Computed values

## HgZnSSe (R3m), -0.5% biaxial strain in the (0001) plane
DFT (r2SCAN) results
a-axis lattice constant: 4.050 Å
cell length c: 40.81 Å
ρ: 6.481 g/cm³
average nearest-neighbor distance: 2.467 Å
minimum distance from Hg to its nearest neighbors: 2.506 Å
first-shell Hg bond distance (max.): 2.625 Å

## copper aluminum chromium selenide CuAl$_{2}$Cr$_{3}$Se$_{8}$ (R3m, #160)
DFT (r2SCAN) results
mean force-constant self-term for Cu: 67 N/m
mean force-constant self-term for Al: 133 N/m
mean force-constant self-term for Cr: 171 N/m
mean force-constant self-term for Se: 139 N/m